Computed values

[r2SCAN+U] O₆TaTiV₂ (space group P1, #1): net moment = 0.00 μB/formula unit
[r²SCAN] Li2Sc3Pt3 (space group P63/mcm): net moment = 0.00 μB/formula unit
[r²SCAN] CrFe₂GaGe₂ (space group Cmmm, #65): net moment = 0.00 μB/formula unit
[BEEF-vdW] Co₂InY (space group P6₃/mmc, #194) (remark: another spin order may be lower): net moment = 1.74 μB/formula unit
[LDA] Se₆VZr₂ (space group P3̄1m, #162) (remark: another spin order may be lower): net moment = 1.13 μB/formula unit
[r²SCAN] C₄CaO₈Sc₂Zr₆ (space group P3̄m1, #164): net moment = 0.00 μB/formula unit
[r2SCAN+rVV10] FMnS₅ (space group C2, #5) (remark: another spin order may be lower): net moment = 3.66 μB/formula unit
[PBEsol] Ag₃Ni₃Pd₂ (space group C2, #5) (remark: another spin order may be lower): net moment = 1.67 μB/formula unit
[PBE] Mn₅Rb₂Te₆ (space group F222, #22): net moment = 5.00 μB/formula unit
[r2SCAN+rVV10] AgAl3As2Te2 (space group Pm): net moment = 0.00 μB/formula unit
[r²SCAN] ReSiTi (space group P6̄2m, #189): net moment = 0.00 μB/formula unit
[r²SCAN] Al₂MnZn (space group I4/mmm, #139): net moment = 0.00 μB/formula unit
[r²SCAN] GeLi₂S₄Sr (space group I4̄2m, #121): net moment = 0.00 μB/formula unit
[LDA] Al₂Mn (space group P4/mmm, #123) (remark: other calculations of this phase find no net moment): net moment = 1.13 μB/formula unit
[r2SCAN+rVV10] Bi₂F₇Tl (space group P2₁/c, #14): net moment = 0.00 μB/formula unit
[PBEsol] CoP₃Si₂ (space group Imm2, #44): net moment = 0.00 μB/formula unit
[OFR2] AsN₂U₂ (space group P3̄m1, #164): net moment = 2.99 μB/formula unit
[r²SCAN] YZrFe4 (space group F-43m): net moment = 6.98 μB/formula unit
[HISS] FeGeMn₂ (space group F4̄3m, #216) (remark: other calculations of this phase find no net moment): net moment = 9.13 μB/formula unit
[r²SCAN] Mg₃Pd₄Tl (space group Im3̄m, #229): net moment = 0.00 μB/formula unit
[r²SCAN] Ca2C3 (space group P21/c): net moment = 0.00 μB/formula unit
[HSEsol] Ag₄Ga₃Mg₈SbSe₁₆ (space group P4̄m2, #115): net moment = 0.00 μB/formula unit
[r2SCAN+D4] MoSb₃ (space group Cmce, #64): net moment = 0.00 μB/formula unit
[r²SCAN] ClEu₂PtSb (space group R3m, #160): net moment = 14.12 μB/formula unit